crystal	symmetry	system	theory	remark	result	measured
PbSn2As2	R-3m	119Sn nuclear gamma resonance (NGR) spectrum	r²SCAN+rVV10	-	isomer shift against CaSnO3 or SnO2 (Sn) 2.60 mm/s; quadrupole splitting (Sn) 0.41 mm/s; field gradient Vzz (Sn) -4.97 ×10²¹ V/m²; field gradient's asymmetry (Sn) 0.00	-
Ta2WRh9	P4/mmm	-	DFT-r2SCAN	-	absorption of a small sphere in water (400 to 700 nm) 6.2 μm²/μm³; absorption of a small sphere in water (700 to 1350 nm) 2.8 μm²/μm³	-
RhCo3Ni2Ga6	I4/mmm	on the lattice of RhCo3Ni2Al6	DFT-r2SCAN	doubtful	bulk modulus 197 GPa	-
Ca2FePt4Ge3	P-4m2	-	DFT-r2SCAN	-	net moment 0.28 μB per atom	-
orthorhombic Sb2Se3	Pnma	Se-on-Sb antisite defect (SeSb), site 4c at 0.03 0.25 0.17	DD-RSH-CAM	further charges may be stable	transition level above valence band (+1/-1) 0.49 eV; transition level below conduction band (+1/-1) 0.89 eV	-
Ba2BiTaO6	R-3	-	DFT-r2SCAN	-	electron mass (in the ab plane) 0.58 m_e; electron mass (along c) 0.53 m_e	-
Zr2ZnAl	Cmmm	-	DFT-r2SCAN	-	states at the Fermi level per eV per atom of its element (Zr 4d) 1.11; states at the Fermi level per eV per atom of its element (Zn 3d) 0.012; states at the Fermi level per eV per atom of its element (Al 3p) 0.28	-
Rb2ThF6	P-62m	electron self-trapping	DFT-r2SCAN	-	trapping energy 1.18 eV; level below conduction band 2.68 eV; distortion energy 1.50 eV; hopping barrier 0.33 eV	-
NiSnBr6	P-31c	-	DFT-HSE06	-	computed band gap 2.96 eV	-
CsAgCo2Cl6	C2/c	-	r²SCAN+U+rVV10	-	net moment 0.00 μB per atom	-
CrVO4-type VPO4	-	-	r²SCAN+U	-	gap slope with pressure -6.5 meV/GPa; computed gap slope with log volume 0.71 eV; computed least direct gap slope with log volume 0.85 eV; log moment slope with log volume 0.17; hydrostatic bulk modulus 109 GPa	-
Y3Ni7Rh2	R-3m	-	DFT-r2SCAN	-	Curie temperature 230 K; mean field temperature 324 K; Curie Weiss temperature 304 K; magnon bandwidth 642 meV	-
Sn2SiSe3S	Cc	-	DFT-HSE06	-	energy of formation -0.45 eV per atom	-
GeTe	Pnma	-	r²SCAN+rVV10	-	computed least direct gap 0.58 eV; computed band gap with spin-orbit coupling 0.26 eV	GeTe (R3m): optical gap = 0.5 eV
La3AgIn2S8	I-42d	-	DFT-HSE06	-	computed least direct gap 3.08 eV	-
BN	F-43m	C on B's site next to a vacancy of N	PBE0	C_B–v_N(-2) can rearrange into a lower defect; the host may rearrange around C_B–v_N(-2); C_B–v_N can rearrange into a lower defect	transition level above valence band (0/-2) 5.24 eV	-
CaIn6	P4/nbm	-	DFT-r2SCAN	-	field gradient Vzz (Ca) -0.69 ×10²¹ V/m²; field gradient's asymmetry (Ca) 0.00; quadrupole coupling size (Ca) 0.685 MHz; highest NQR line (Ca) 0.147 MHz	-
HfAl4C4	P-3m1	(01-11) surface, ending in C over Al	DFT-r2SCAN	-	work function 4.77 eV	-
AuNpN	P4/nmm	(001) facet	DFT-r2SCAN	-	work function 4.46 eV	-
As2S1.125Se1.875	P2_1/c	configurationally random alloy	DFT-HSE06	-	computed band gap with spin-orbit coupling 2.19 eV; computed least direct gap 2.53 eV; computed gap bowing 0.35 eV	-
WO3	R3c	-	DFT-HSE06	-	computed band gap 3.66 eV	WO3 (P21/c): band gap = 2.6 eV
Tl2SrF8	C2/m	-	DFT-r2SCAN	-	electrons per atom (filled shells, Tl 6s) 0.6; band centre from the valence band top (filled shells, Tl 6s) -4.51 eV; electrons per atom (filled shells, Tl 6p) 0.5; band centre from the valence band top (filled shells, Tl 6p) -2.48 eV; electrons per atom (filled shells, F 2p) 5.6; band centre from the valence band top (filled shells, F 2p) -1.38 eV	-
C12H16N2O4	P2_1/c	-	r²SCAN+rVV10 shifted to the HSE06 gap	-	refractive index at 589 nm (at 46° from a) 1.55; refractive index at 589 nm (along b) 1.83; refractive index at 589 nm (at 36° from c) 1.90	-
Mo5RuIrAl	Pmm2	neutral Ir vacancy (VIr), 32-atom cell, from the pure elements	DFT-r2SCAN	-	defect formation energy 4.02 eV	-